First-principles data

GeAsSe [Pnna] | AMSET without the carriers' screening of phonons (r²SCAN's bands fitted to HSE06's, with spin-orbit coupling) | share of polar phonons in the pure crystal's scattering of holes at 600 K: 82 % | ratio of the best axis's peak power factor with holes at 600 K by AMSET to the worst axis's at that doping: 2.1 | peak power factor with holes at 600 K by AMSET along the best axis: 10.4 μW/(cm K²) | conductivity with 10¹⁹ holes per cm³ at 600 K by AMSET: 4 S/cm | mobility with 10¹⁹ holes per cm³ at 600 K by AMSET: 3 cm²/(V s)
silicon monosulfide [Cmc21, orthorhombic] | AMSET without the carriers' screening of phonons (r²SCAN's bands fitted to HSE06's, with spin-orbit coupling) | share of polar phonons in the pure crystal's scattering of holes at 600 K: 95 % | ratio of the best axis's peak power factor with holes at 600 K by AMSET to the worst axis's at that doping: 8.0 | peak power factor with holes at 600 K by AMSET along the best axis: 20.8 μW/(cm K²) | conductivity with 10¹⁹ holes per cm³ at 600 K by AMSET: 35 S/cm | mobility with 10¹⁹ holes per cm³ at 600 K by AMSET: 22 cm²/(V s)